Computed values

NaClO4 [Pnma] was studied in DFT-HSE06, where its electronic contribution to the dielectric constant equals 2.17, its index of refraction equals 1.47, its refractive index anisotropy (Δn) equals 0.021, its reflectance in the transparent region below the gap equals 0.037 and its optical polarizability equals 5.11 Å³ per formula unit. Experimentally, NaClO4 (Cmcm) has a size of the birefringence of 0.012. Experimentally, NaClO4 (orthorhombic, Cmcm) has a refractive index of 1.4617 (single listed value). Within DFT-r2SCAN, GaAl₃N₂P₂ [P3m1] (ε_biax = +4.5% in the (0001) plane) (remark: without LO-TO splitting) is found to have an ω_max(Γ) of 700 cm-1. Within DFT-PBEsol, Hf₂MnFeRu₄ [I4/mmm] is found to have a wavenumber of the lowest-lying optical phonon at the Brillouin zone centre (negative if imaginary) of 85.49 cm-1. Within DFT-r2SCAN, BaPt₂O₄ [P1̄] (NM calculation) is found to have an atomic volume of 15.1 Å^3/atom. La₂Ag₃AuGa₄ [P4̄m2] was studied in DFT-r2SCAN, where its plasma frequency equals 4.92 eV, its Fermi velocity v_F (rms) equals 5.75 ×10⁵ m/s, its figure of merit ρ_0λ equals 12.7 ×10⁻¹⁶ Ω m², its minimum plasma frequency equals 4.12 eV, its max. plasma freq. equals 5.27 eV and its best-axis ρλ equals 11.0 ×10⁻¹⁶ Ω m². Within r²SCAN+rVV10 shifted to the HSE06 gap, KLiPtBr₆ [P312] is found to have a RI (long-wavelength limit) of 2.05, an electronic contribution to the dielectric constant of 4.19, a refractive index at 589 nm of 2.21, an optical birefringence (λ → ∞) of 0.067, an optical anisotropy Δn (589 nm) of 0.112 and an Abbe's number of 6.2. Within DFT-r2SCAN, LaNiPdSbAs [P4/nmm] is found to have an absorptive part ε_2 of the interband dielectric function averaged from 800 to 2500 nm of 29. Within r²SCAN+rVV10, C₁₂H₈CuI₂N₂O₄ [P2₁/c] is found to have an energy above the ground-state hull of 254 meV/atom, an atomisation energy per atom of 5.05 eV atom⁻¹, a mass per unit volume of 2.46 g/cm³ and a formation energy with SOC of -0.244 eV atom⁻¹.